Computed values

| formula | symmetry | theory | remark | result |
|---|---|---|---|---|
| TeSe5 | C2 | r2SCAN and r2SCAN+rVV10 | signs depend on the cell's orientation | Pockels coefficient (r22) -15.8 pm/V; Pockels coefficient (r61) 9.40 pm/V; Pockels coefficient (r12) 8.56 pm/V; Pockels coefficient (r63) 2.04 pm/V; Pockels coefficient (r32) -1.17 pm/V; Pockels coefficient (r43) -1.05 pm/V |
| Lu4Ir7Ge6 | Im-3m | r2SCAN | - | bulk modulus 183 GPa |
| In6S7 | P21/m | r2SCAN shifted to the HSE06 gap | - | refractive index at 589 nm (at 39° from a) 3.19; refractive index at 589 nm (along b) 3.27; refractive index at 589 nm (at 27° from c) 3.42 |
| RbInVCl6 | P-31c | r2SCAN+U+rVV10 | - | largest spin moment within a sphere 2.47 μB |
| Y6GaAl5 | Cmmm | r2SCAN | - | energy of formation -0.5 eV per atom |
| Ca2MgZn4Si3 | P-4m2 | r2SCAN | - | interband ε2 (0.5 eV) 14; interband ε2 (0.75 eV) 9.2; interband ε2 (1 eV) 15; interband ε2 (1.25 eV) 17; interband ε2 (1.5 eV) 17; interband ε2 (2 eV) 21 |
| CaGe2NbO7 | C2 | r2SCAN | - | electrons per atom (filled shells, O 2p) 5.0; band centre from the valence band top (filled shells, O 2p) -5.64 eV |
| SrAu2Al5 | Immm | r2SCAN | - | resistivity times mean free path along worst axis 23.7 ×10⁻¹⁶ Ω m² |